Computed values

rhombohedral Sr2Al3Ge (space group R-3m, no. 166); r2SCAN meta-GGA; energy above the convex hull: 109 meV atom⁻¹; crystal binding energy relative to isolated atoms: 3.39 eV atom⁻¹; total density of states (TDOS) at E_F: 0.41 per eV per atom; unrenormalised electronic heat capacity coefficient: 5.82 mJ/(mol K²); mass density: 3.97 g/cm³
monoclinic La2PdZn2 (space group C2/m, no. 12); r2SCAN meta-GGA; energy above the convex hull: 34 meV atom⁻¹; crystal binding energy relative to isolated atoms: 3.53 eV atom⁻¹; total density of states (TDOS) at E_F: 0.68 per eV per atom; unrenormalised electronic heat capacity coefficient: 8.00 mJ/(mol K²); mass density: 7.19 g/cm³
La4SiN2 (space group Cmcm); r2SCAN meta-GGA; energy above the convex hull: 58 meV atom⁻¹; crystal binding energy relative to isolated atoms: 5.37 eV atom⁻¹; total density of states (TDOS) at E_F: 0.53 per eV per atom; unrenormalised electronic heat capacity coefficient: 8.75 mJ/(mol K²); mass density: 6.29 g/cm³
tetragonal LaCuP2 (space group P4/nmm, no. 129); r2SCAN meta-GGA; energy above the convex hull: 41 meV atom⁻¹; crystal binding energy relative to isolated atoms: 4.64 eV atom⁻¹; total density of states (TDOS) at E_F: 0.25 per eV per atom; unrenormalised electronic heat capacity coefficient: 2.32 mJ/(mol K²); mass density: 5.78 g/cm³
monoclinic La2NiPN (space group P21/m, no. 11); r2SCAN meta-GGA; energy above the convex hull: 45 meV atom⁻¹; crystal binding energy relative to isolated atoms: 5.47 eV atom⁻¹; total density of states (TDOS) at E_F: 0.26 per eV per atom; unrenormalised electronic heat capacity coefficient: 3.05 mJ/(mol K²); mass density: 6.49 g/cm³
monoclinic Ca3IrZn3 (space group C2/m, no. 12); r2SCAN meta-GGA; energy above the convex hull: 33 meV atom⁻¹; crystal binding energy relative to isolated atoms: 2.89 eV atom⁻¹; total density of states (TDOS) at E_F: 0.54 per eV per atom; unrenormalised electronic heat capacity coefficient: 8.96 mJ/(mol K²); mass density: 5.15 g/cm³; SOC-corrected formation energy: -0.344 eV atom⁻¹
tetragonal Ba2Ag3InGa4 (space group P-4m2, no. 115); r2SCAN meta-GGA; energy above the convex hull: 49 meV atom⁻¹; crystal binding energy relative to isolated atoms: 3.00 eV atom⁻¹; total density of states (TDOS) at E_F: 0.50 per eV per atom; unrenormalised electronic heat capacity coefficient: 11.7 mJ/(mol K²); mass density: 6.87 g/cm³
orthorhombic Ag3Au13 (space group Amm2, no. 38); r2SCAN meta-GGA; energy above the convex hull: 4 meV atom⁻¹; crystal binding energy relative to isolated atoms: 3.36 eV atom⁻¹; total density of states (TDOS) at E_F: 0.24 per eV per atom; unrenormalised electronic heat capacity coefficient: 9.0 mJ/(mol K²); mass density: 17.14 g/cm³; SOC-corrected formation energy: -0.039 eV atom⁻¹